With DFT-PBEsol, we obtain for L11 NiCu a unit cell volume (hexagonal axes, Z = 3) of 64.98 Å³ and a volume per atom of 10.83 Å³.

Calculations on Sr2Mg3As2O2 (space group I4/mmm) with DFT-PBEsol yield a unit cell volume of 332.3 Å³, a number of atoms in the cell of 18 and a volume per atom of 18.46 Å³.

With DFT (r2SCAN), we obtain for N5 Sc4 Zr1 (space group C2/m, #12) a unit cell volume of 229.8 Å³ and a number of atoms in the cell of 20.

Calculations on ordered Sc0.25Ga0.25Al0.5N (space group P1, #1) with DFT-PBEsol yield a unit cell volume of 185.0 Å³ and a number of atoms in the cell of 16.

With DFT-PBEsol, we obtain for Al3 Pt1 (space group R-3m, #166) a unit cell volume (hexagonal axes, 12 atoms) of 187.3 Å³.

With DFT (r2SCAN), we obtain for MgTiCdGa (space group Pmmm) a unit cell volume (Z = 1) of 71.00 Å³.

Calculations on RbFeBr4 (space group P4/mmm) with SevenNet-l3i5 (machine-learned potential) yield a unit cell volume (6 atoms) of 203.3 Å³.

With r2SCAN+rVV10, we obtain for B2 Cs1 O6 Ta1 (space group Cc, #9) a unit cell volume of 569.2 Å³ and a number of atoms in the cell of 40.

Calculations on Be2GeO4 (space group I-42m) with DFT (r2SCAN) yield a unit cell volume of 127.0 Å³ and a number of atoms in the cell of 14.

With r2SCAN+U, we obtain for Cd1 O10 P2 V2 (space group P21/c, #14) a unit cell volume (60 atoms) of 709.8 Å³ and a volume per atom of 11.83 Å³.

Calculations on Sr2HgBiP (space group P21/m) with r2SCAN+rVV10 yield a unit cell volume (Z = 2) of 322.6 Å³ and a volume per atom of 32.26 Å³.

With r2SCAN+rVV10, we obtain for Ca1 Sb1 Sc1 (space group P4/nmm, #129) a unit cell volume of 162.1 Å³ and a number of atoms in the cell of 6.

Calculations on BiLuO3 (space group P3m1) with DFT-PBE yield a unit cell volume of 71.37 Å³ and a number of atoms in the cell of 5.

With PBEsol+D3, we obtain for NaCsGeBr6 (space group F-43m) a unit cell volume of 1245 Å³ and a number of atoms in the cell of 36.

With mBEEF, we obtain for Pd4Mg3Al (space group Im-3m) a unit cell volume (Z = 2) of 239.6 Å³.

With PET-MAD-S 1.6 (machine-learned potential), we obtain for Cu6 In1 La2 (space group P-3m1, #164) a unit cell volume (9 atoms) of 162.6 Å³.

With SevenNet-0 (machine-learned potential), we obtain for Ir4 Nb1 V3 (space group I4/mmm, #139) a unit cell volume (16 atoms) of 233.6 Å³.

Calculations on SrLaOs2Ir2Si4 (space group P-4m2) with DFT (r2SCAN) yield a unit cell volume (10 atoms) of 179.8 Å³.

Calculations on Ni1 Ru2 W1 (space group P4/mmm, #123) with LAK yield a unit cell volume of 55.41 Å³, a number of formula units Z of 1 and a volume per atom of 13.85 Å³.

Calculations on Pb1 S5 Sr4 (space group I4/mmm, #139) with GAM yield a unit cell volume of 567.6 Å³, a number of atoms in the cell of 20 and a volume per atom of 28.38 Å³.

With r2SCAN+U+rVV10, we obtain for Co5MnO12 (space group C2/m) a unit cell volume of 358.6 Å³ and a number of formula units Z of 2.

With DFT (r2SCAN), we obtain for Mo1 Ni4 Si4 Ta3 (space group Pm, #6) a unit cell volume (12 atoms) of 156.8 Å³ and a volume per atom of 13.07 Å³.

With DFT-PBEsol, we obtain for La1 Pt4 Zn1 (space group Cmmm, #65) a unit cell volume (12 atoms) of 214.8 Å³.

With WC, we obtain for ε-cobalt monosilicide a unit cell volume of 84.68 Å³, a number of atoms in the cell of 8 and a volume per atom of 10.58 Å³.

Calculations on Ge4 Se5 Sn1 (space group C2/m, #12) with DFT (r2SCAN) yield a unit cell volume of 464.8 Å³ and a number of formula units Z of 2.

Calculations on CdO (cadmium monoxide) (space group P4/nmm, #129) with DFT (LDA) yield a unit cell volume of 52.41 Å³ and a number of atoms in the cell of 4.

With DFT-PBEsol, we obtain for ordered BeZn0.5Cd0.5Se2 (space group Pc, #7) a unit cell volume (16 atoms) of 328.6 Å³.

Calculations on K2 Pb2 S6 U1 (space group C2/m, #12) with r2SCAN+rVV10 yield a unit cell volume of 640.0 Å³ and a number of formula units Z of 2.

With SCAN+rVV10, we obtain for Ag1 Ga1 Pd2 (space group P4/mmm, #123) a unit cell volume of 59.43 Å³ and a number of atoms in the cell of 4.

Calculations on Cs2 Ga1 P1 (space group Fmmm, #69) with DFT (r2SCAN) yield a unit cell volume of 1203 Å³ and a number of atoms in the cell of 32.

With PET-OMat-S (machine-learned potential), we obtain for LuAlO3 (space group Pnma) a unit cell volume of 201.3 Å³, a number of formula units Z of 4 and a volume per atom of 10.06 Å³.

With DFT-PBEsol, we obtain for Pd1 Zn2 Zr3 (space group P4mm, #99) a unit cell volume (Z = 1) of 108.5 Å³ and a volume per atom of 18.08 Å³.